MgCdZnO3 [P3m1] was studied in DFT-PBEsol, where its cell volume (6 atoms) equals 64.07 Å³.

Within MACE-MPA-0 (machine-learned potential), CaTi2SnO6 [P4/mmm] is found to have a cell volume V of 119.9 Å³ and a number of atoms in the cell of 10.

AlSiCN [P3m1] was studied in DFT (r2SCAN), where its unit cell volume (4 atoms) equals 41.48 Å³.

Ca₃MgO [No. 221] was studied in hybrid DFT (HSE06), where its volume of the conventional unit cell (Z = 1) equals 123.2 Å³.

WRh [No. 123] was studied in OFR2, where its volume of the conventional unit cell equals 29.02 Å³ and its number of formula units Z equals 1.

Within BEEF-vdW, oxygen (O) [No. 63] is found to have a unit-cell volume of 107.0 Å³ and a number of atoms in the cell of 8.

sodium manganese dioxide (NaMnO₂) [No. 88] was studied in DFT (r2SCAN), where its unit cell volume (Z = 8) equals 336.6 Å³.

La₂AlGa [No. 38] was studied in MS0, where its unit-cell volume equals 226.7 Å³ and its number of formula units Z equals 2.

beta-AuCd was studied in PET-MAD-S 1.6 (machine-learned potential), where its conventional cell volume equals 37.67 Å³ and its number of formula units Z equals 1.

MgZrAs₂Se₆ [No. 12] was studied in r²SCAN+rVV10, where its unit-cell volume equals 954.0 Å³, its number of formula units Z equals 4 and its volume per atom equals 23.85 Å³.

Ni₃GaC [No. 166] was studied in PET-OMat-S (machine-learned potential), where its volume of the unit cell (hexagonal axes) equals 161.1 Å³ and its number of formula units Z equals 3.

Within PET-MAD-S 1.6 (machine-learned potential), ZrSiGe₂ [No. 160] is found to have a cell volume V (hexagonal axes) of 296.3 Å³, a number of atoms in the cell of 12 and a volume per atom of 24.69 Å³.

MgSnO₂ [No. 129] was studied in revPBE+D3, where its unit cell volume (8 atoms) equals 121.7 Å³.

Zn4STe3 [P3m1] was studied in GAM, where its unit-cell volume equals 229.3 Å³ and its number of formula units Z equals 1.

Within r²SCAN+rVV10, MgAg₄ [No. 87] is found to have a volume of the conventional unit cell of 171.1 Å³, a number of atoms in the cell of 10 and a volume per atom of 17.11 Å³.

Cd₃ZnS₄ [No. 166] was studied in DFT (r2SCAN), where its conventional cell volume (hexagonal axes) equals 463.0 Å³ and its number of formula units Z equals 3.